Simulation summary

r2SCAN gives AgBS2 [I-42d] (at 300 K) a lattice thermal conductivity of 2.7 W/(m K), an isotopically pure lattice thermal conductivity of 2.8 W/(m K), a lattice thermal conductivity in 100 nm grains of 2.3 W/(m K), a lattice thermal diffusivity of 1.3 mm²/s, an isochoric heat capacity of 2.08 MJ/(m³ K) and a heat capacity weighted anharmonic linewidth percent of frequency of 2.8.
r2SCAN predicts that orthorhombic LiSi2N3 [Cmc2_1, #36] (600 K) has a lattice thermal conductivity of 26 W/(m K), an isotopically pure lattice thermal conductivity of 26 W/(m K), a lattice thermal conductivity in 100 nm grains of 16 W/(m K), a lattice thermal diffusivity of 7.1 mm²/s, an isochoric heat capacity of 3.59 MJ/(m³ K) and a heat capacity weighted anharmonic linewidth percent of frequency of 1.1.
r2SCAN gives trigonal ZnSrAsO [P-3m1, #164] (600 K) a lattice thermal conductivity (a) of 4.5 W/(m K), a lattice thermal conductivity (b) of 4.5 W/(m K) and a lattice thermal conductivity (c) of 2.9 W/(m K).
r2SCAN predicts that MgGaF5 [C2221] (at 300 K) has a lattice thermal conductivity (a) of 5.6 W/(m K), a lattice thermal conductivity (b) of 5.3 W/(m K) and a lattice thermal conductivity (c) of 7.0 W/(m K).
r2SCAN predicts that Sr3MgIrO6 [R-3c] (at 300 K) has a lattice thermal conductivity (a) of 3.4 W/(m K), a lattice thermal conductivity (b) of 3.4 W/(m K) and a lattice thermal conductivity (c) of 4.8 W/(m K).
r2SCAN gives La3CuO6 [P2/m] (at 300 K) a lattice thermal conductivity of 6.0 W/(m K), an isotopically pure lattice thermal conductivity of 6.0 W/(m K), a lattice thermal conductivity in 100 nm grains of 4.0 W/(m K), a lattice thermal diffusivity of 2.6 mm²/s, an isochoric heat capacity of 2.31 MJ/(m³ K) and a heat capacity weighted anharmonic linewidth percent of frequency of 2.2.
r2SCAN gives rhombohedral KBBF [R32, #155] (300 K) a lattice thermal conductivity of 3.2 W/(m K), an isotopically pure lattice thermal conductivity of 3.2 W/(m K), a lattice thermal conductivity in 100 nm grains of 3.0 W/(m K), a lattice thermal diffusivity of 1.5 mm²/s, an isochoric heat capacity of 2.21 MJ/(m³ K) and a heat capacity weighted anharmonic linewidth percent of frequency of 5.1. Experiment gives it a thermal conductivity of 2.5 W/(m K) (single crystal).
r2SCAN predicts that La2O2Se [P63/mmc] (at 600 K) has a lattice thermal conductivity of 4.2 W/(m K), an isotopically pure lattice thermal conductivity of 4.3 W/(m K), a lattice thermal conductivity in 100 nm grains of 3.2 W/(m K), a lattice thermal diffusivity of 2.2 mm²/s, an isochoric heat capacity of 1.92 MJ/(m³ K) and a heat capacity weighted anharmonic linewidth percent of frequency of 3.9.